Simulation summary

At the GFN1-xTB (tight binding) level, ordered InP₀.₂As₀.₆Sb₀.₂ (Imm2, no. 44) shows a unit cell volume of 579.2 Å³ and a number of atoms in the cell of 20.
According to r2SCAN, scandium tantalate (P-4m2, no. 115) has a unit cell volume of 63.44 Å³, a number of atoms in the cell of 6 and a volume per atom of 10.57 Å³.
According to PBEsol, Pd₂AlGe (P2₁/c, no. 14) has a unit cell volume (16 atoms) of 247.4 Å³.
According to PBEsol, Li₃Mg₂Bi₂ (C2/m, no. 12) has a unit cell volume of 318.5 Å³ and a number of atoms in the cell of 14.
According to r2SCAN, BiAlO₃ (Pnma, no. 62) has a unit cell volume (20 atoms) of 216.4 Å³ and a volume per atom of 10.82 Å³.
At the TPSS level, PdZn₇ (Fm-3m, no. 225) shows a unit cell volume of 439.3 Å³ and a number of atoms in the cell of 32.
At the r²SCAN+U level, Mn₂ScMoO₆ (R3, no. 146) shows a unit cell volume (hexagonal axes, 30 atoms) of 342.9 Å³.
According to r2SCAN, NaLuF4 (P3) has a unit cell volume of 207.9 Å³ and a number of formula units Z of 3.
According to rev-vdW-DF2, RbNbOI₄ (C2, no. 5) has a unit cell volume of 471.2 Å³, a number of atoms in the cell of 14 and a volume per atom of 33.66 Å³.
At the vdW-DF2 level, SiO2 (I-4) shows a unit cell volume of 391.5 Å³, a number of formula units Z of 8 and a volume per atom of 16.31 Å³.
According to r2SCAN, ordered W₀.₅Mo₀.₅O₃ (Imma, no. 74) has a unit cell volume (32 atoms) of 450.6 Å³.
At the SevenNet-l3i5 (machine-learned potential) level, KLaTi₂O₆ (Amm2, no. 38) shows a unit cell volume (Z = 2) of 246.4 Å³.